Computed values

Cu₂Au₄Zn₅ (P2/m) was studied in r²SCAN, where its Cu 3d orbital occupancy per atom equals 9.8, its EF-referenced center of mass of the occupied Cu 3d partial DOS equals -2.79 eV, its Au 5d orbital occupancy per atom equals 9.8, its EF-referenced center of mass of the occupied Au 5d partial DOS equals -5.24 eV, its Zn 3d orbital occupancy per atom equals 10 and its EF-referenced center of mass of the occupied Zn 3d partial DOS equals -7.76 eV.
Within r²SCAN, CaMg₂Zn₂Sn₂ (R3̄m) is found to have a Zn 3d orbital occupancy per atom of 10, an EF-referenced center of mass of the occupied Zn 3d partial DOS of -8.01 eV, a Sn 5s orbital occupancy per atom of 1.7, an EF-referenced center of mass of the occupied Sn 5s partial DOS of -7.73 eV, a Sn 5p orbital occupancy per atom of 4.1 and an EF-referenced center of mass of the occupied Sn 5p partial DOS of -2.71 eV.